Calculated properties

compound & symmetry & functional & result \\
\hline
Ca5Bi3H & P63/mcm & r2SCAN+rVV10 & Ca–H nearest-neighbor distance 2.80 angstrom; Ca–Bi nearest-neighbor distance 3.11 angstrom \\
Ba$_4$AgBi & C2/c, No. 15 & r2SCAN & Ba–Ag nearest-neighbor distance 3.33 angstrom; Ba–Bi nearest-neighbor distance 3.63 angstrom \\
Y$_5$SnTe$_5$ & C2/m, No. 12 & r2SCAN+rVV10 & Y–Sn nearest-neighbor distance 3.02 angstrom; Y–Te nearest-neighbor distance 3.03 angstrom \\
GaAmTeO$_6$ & P$\bar{3}$1c, No. 163 & r2SCAN & Te–O nearest-neighbor distance 1.93 angstrom; Ga–O nearest-neighbor distance 1.98 angstrom; Am–O nearest-neighbor distance 2.39 angstrom \\
C$_5$H$_{13}$NO$_7$ & P2$_1$, No. 4 & r2SCAN+rVV10 & H–O nearest-neighbor distance 0.98 angstrom; H–N nearest-neighbor distance 1.02 angstrom; C–H nearest-neighbor distance 1.09 angstrom; C–O nearest-neighbor distance 1.22 angstrom \\
MnCoB & Pnma, No. 62 & r2SCAN & Co–B nearest-neighbor distance 2.05 angstrom; Mn–B nearest-neighbor distance 2.27 angstrom \\
IrIn$_2$SnBr & P4/mmm, No. 123 & r2SCAN+rVV10 & Ir–Sn nearest-neighbor distance 2.50 angstrom; Ir–In nearest-neighbor distance 2.60 angstrom; In–Br nearest-neighbor distance 3.60 angstrom \\
Na$_2$ZrOsO$_6$ & Fm$\bar{3}$m, No. 225 & r2SCAN & Os–O nearest-neighbor distance 1.90 angstrom; Zr–O nearest-neighbor distance 2.06 angstrom; Na–O nearest-neighbor distance 2.80 angstrom \\
Na$_2$TlPuCl$_6$ & R3, No. 146 & r2SCAN+rVV10 & Na–Cl nearest-neighbor distance 2.72 angstrom; Pu–Cl nearest-neighbor distance 2.73 angstrom; Tl–Cl nearest-neighbor distance 3.09 angstrom \\
Na2Hg(HF2)F4 & Pnnm & r2SCAN & H–F nearest-neighbor distance 1.14 angstrom; Hg–F nearest-neighbor distance 2.05 angstrom; Na–F nearest-neighbor distance 2.27 angstrom \\
Cu$_2$SnSe$_2$S & Cmc2$_1$, No. 36 & r2SCAN & Cu–S nearest-neighbor distance 2.27 angstrom; Cu–Se nearest-neighbor distance 2.41 angstrom; Sn–S nearest-neighbor distance 2.53 angstrom \\
ordered RbBr$_{0.75}$Cl$_{0.25}$ & Pm$\bar{3}$m, No. 221 & r2SCAN+rVV10 & Rb–Br nearest-neighbor distance 3.39 angstrom; Rb–Cl nearest-neighbor distance 3.39 angstrom \\
IrPdAl2 & P4/mmm & r2SCAN & Ir–Al nearest-neighbor distance 2.62 angstrom; Pd–Al nearest-neighbor distance 2.62 angstrom \\
V4Mo2Al3C3 & C2/c & r2SCAN & V–C nearest-neighbor distance 2.00 angstrom; Mo–C nearest-neighbor distance 2.08 angstrom; V–Al nearest-neighbor distance 2.74 angstrom \\
C$_2$H$_5$N$_3$S$_2$ & P2$_1$, No. 4 & r2SCAN+rVV10 & H–N nearest-neighbor distance 1.01 angstrom; C–N nearest-neighbor distance 1.32 angstrom; C–S nearest-neighbor distance 1.68 angstrom \\
Rb$_3$Cu$_8$Se$_6$ & C2/m, No. 12 & r2SCAN & Cu–Se nearest-neighbor distance 2.36 angstrom; Rb–Se nearest-neighbor distance 3.43 angstrom \\
LiSr$_2$Ge$_3$ & Fmmm, No. 69 & r2SCAN & Ge–Ge nearest-neighbor distance 2.48 angstrom; Li–Ge nearest-neighbor distance 2.50 angstrom; Sr–Ge nearest-neighbor distance 3.33 angstrom \\
K$_2$Y$_2$PuS$_6$ & C2/m, No. 12 & r2SCAN+rVV10 & Pu–S nearest-neighbor distance 2.69 angstrom; Y–S nearest-neighbor distance 2.73 angstrom; K–S nearest-neighbor distance 3.19 angstrom \\
FrLiAm$_2$O$_4$ & Cmcm, No. 63 & r2SCAN & Li–O nearest-neighbor distance 1.98 angstrom; Am–O nearest-neighbor distance 2.30 angstrom; Fr–O nearest-neighbor distance 3.21 angstrom \\
Na$_3$Cr$_2$PaS$_6$ & C2/m, No. 12 & r2SCAN & Cr–S nearest-neighbor distance 2.55 angstrom; Pa–S nearest-neighbor distance 2.67 angstrom; Na–S nearest-neighbor distance 2.79 angstrom \\
HfTaZn$_4$ & F$\bar{4}$3m, No. 216 & r2SCAN & Zn–Zn nearest-neighbor distance 2.52 angstrom; Hf–Zn nearest-neighbor distance 2.97 angstrom; Ta–Zn nearest-neighbor distance 2.97 angstrom \\
Cs$_5$CuPoO$_2$ & P4/mmm, No. 123 & r2SCAN+rVV10 & Cu–O nearest-neighbor distance 1.78 angstrom; Cs–O nearest-neighbor distance 2.96 angstrom; Cs–Po nearest-neighbor distance 3.98 angstrom \\
Fe$_5$Ti$_3$O$_{12}$ & P1, No. 1 & r2SCAN+U & Ti–O nearest-neighbor distance 1.83 angstrom; Fe–O nearest-neighbor distance 1.92 angstrom \\
UCo$_2$Ge$_2$ & C2/m, No. 12 & r2SCAN & Co–Ge nearest-neighbor distance 2.30 angstrom; U–Co nearest-neighbor distance 2.91 angstrom \\